DFT results

DFT (PBEsol) run on monoclinic CsRbAgP (space group #11) finished: volume of the conventional unit cell = 254.2 Å³, number of formula units Z = 2, volume per atom = 31.77 Å³
PET-OMAD-S+D3(BJ) (machine-learned potential) run on Mg3AsClI2 (space group Pm) finished: volume of the conventional unit cell = 210.7 Å³, number of atoms in the cell = 7
r2SCAN meta-GGA run on TaOsBe (space group P-62m) finished: volume of the conventional unit cell (9 atoms) = 127.0 Å³
r2SCAN meta-GGA run on monoclinic TaNbP2 (space group #8) finished: volume of the conventional unit cell (16 atoms) = 253.5 Å³
MACE-MPA-0 (machine-learned potential) run on rhombohedral InGaTe3 (space group #155) finished: volume of the conventional unit cell (hexagonal axes, 30 atoms) = 918.8 Å³
AM05 run on K (space group Im-3m) finished: volume of the conventional unit cell (2 atoms) = 127.6 Å³, volume per atom = 63.82 Å³
rVV10 run on hexagonal HfSeTe (space group #186) finished: volume of the conventional unit cell (6 atoms) = 174.3 Å³
r2SCAN+rVV10 run on MoSbAs (space group Cmc21) finished: volume of the conventional unit cell (12 atoms) = 231.2 Å³
SevenNet-0+D3(BJ) (machine-learned potential) run on monoclinic NaSbOCl4 (space group #12) finished: volume of the conventional unit cell (14 atoms) = 334.7 Å³
SevenNet-0 (machine-learned potential) run on tetragonal MgAg2GeO4 (space group #82) finished: volume of the conventional unit cell = 228.9 Å³, number of atoms in the cell = 16, volume per atom = 14.31 Å³
MACE-MPA-0 (machine-learned potential) run on K2HOCl (space group P21/m) finished: volume of the conventional unit cell = 220.0 Å³, number of atoms in the cell = 10, volume per atom = 22.00 Å³
HSE06 hybrid DFT run on trigonal CaBi2O6 (space group #162) finished: volume of the conventional unit cell = 132.3 Å³, number of atoms in the cell = 9